Compound; Space group; Method; Remark; ΔH_f [eV atom⁻¹]
GdH3; P-3c1; DFT (r2SCAN); -; -0.7
Ni₂Li₇; P3̄1m; DFT (r2SCAN); -; 0.1
Rb₃SbO₄; I4̄2m; r²SCAN+rVV10; -; -1.7
Pb₄Au₃CuLa₂; P4̄m2; DFT (r2SCAN); -; -0.4
Fe₂TeO₃Cl₂; P2₁/m; r²SCAN+U+rVV10; -; -1.3
ZnHg₂PbTe₂S₂; Pmm2; rVV10; -; -0.2
GaTa₂; P6₃/mmc; DFT (r2SCAN); -; -0.2
RhCrPtO₆; P3̄1c; DFT (r2SCAN); -; -1.2
MgCdGe₂Bi₂As₂; C2; optB88-vdW; doubtful: it includes the strain energy of another functional's geometry; 0.0
Ta2CuB2; C2/m; DFT (r2SCAN); -; -0.7
Pd₄AuSb; R3̄m; DFT (r2SCAN); -; -0.1
CdHgZn2Te4; P-4m2; DFT (PBEsol); -; -0.3
Y3CrS6; Pnnm; DFT (r2SCAN); -; -2.1
α-Zn₂BaAs₂; -; DFT (r2SCAN); -; -0.8
WTaHfSb; Cmcm; r²SCAN+rVV10; -; -0.2
Au6InSn; P4/mmm; DFT (r2SCAN); -; 0.0